Simulation summary

formula; symmetry; functional; isotropic Eliashberg Tc (r2SCAN) [K]
Tb5SbTe5; C2/m; isotropic Eliashberg theory in r2SCAN; 0.0